Formula; Space group; Theory; Result
C18H12FNO3; P-1; r2SCAN+SOC; "spin splitting of the valence band 0.00 meV; coefficient α of the SOC-induced valence-band spin splitting 0.00 eV Å; spin-orbit-induced spin splitting in the conduction band 0.00 meV; k-linear conduction-band spin-splitting coefficient 0.00 eV Å"
Bi2O3 (bismuth trioxide); P1, #1; r2SCAN+SOC; "spin splitting of the valence band 16 meV; coefficient α of the SOC-induced valence-band spin splitting 0.21 eV Å; spin-orbit-induced spin splitting in the conduction band 220 meV"
barium strontium rhenium nitride (BaSrReN3); P63/mmc, #194; r2SCAN+SOC; "spin splitting of the valence band 0.00 meV; coefficient α of the SOC-induced valence-band spin splitting 0.00 eV Å; spin-orbit-induced spin splitting in the conduction band 0.00 meV; k-linear conduction-band spin-splitting coefficient 0.00 eV Å"
C10H10CrO5S; P-1; r2SCAN+SOC; "spin splitting of the valence band 0.00 meV; coefficient α of the SOC-induced valence-band spin splitting 0.00 eV Å; spin-orbit-induced spin splitting in the conduction band 0.00 meV; k-linear conduction-band spin-splitting coefficient 0.00 eV Å"